DFT results

- ClCuErO$_{6}$Te$_{2}$ [P2$_{1}$/c]: r²SCAN+U Cl quadrupolar coupling constant C$_{Q}$ (absolute value) 5.36 MHz, highest nuclear quadrupole resonance frequency of chlorine 3.06 MHz
- Al$_{3}$CuGd$_{3}$Ge$_{2}$ [P$\bar{6}$2m]: r2SCAN meta-GGA Cu quadrupolar coupling constant C$_{Q}$ (absolute value) 6.87 MHz, highest nuclear quadrupole resonance frequency of copper 3.44 MHz, principal component of the electric field gradient at the aluminum site 1.08 ×10²¹ V/m², EFG asymmetry (Al) 0.85, Al quadrupolar coupling constant C$_{Q}$ (absolute value) 3.83 MHz, highest nuclear quadrupole resonance frequency of aluminum 1.04 MHz
- Mg$_{2}$Rh$_{3}$Zn [Cmmm]: r2SCAN meta-GGA Zn quadrupolar coupling constant C$_{Q}$ (absolute value) 1.28 MHz, highest nuclear quadrupole resonance frequency of zinc 0.338 MHz
- O$_{6}$SrTeV [P$\bar{3}$1c]: r2SCAN meta-GGA O quadrupolar coupling constant C$_{Q}$ (absolute value) 5.33 MHz, highest nuclear quadrupole resonance frequency of oxygen 1.55 MHz